Computed values

Ti2Si (P63/mmc), O in an interstitial position by r2SCAN → binding energy of one added O atom 2.88 eV, volume that one added O atom takes up 8.7 Å³, change of the cell's net moment with one O atom added 0.00 μB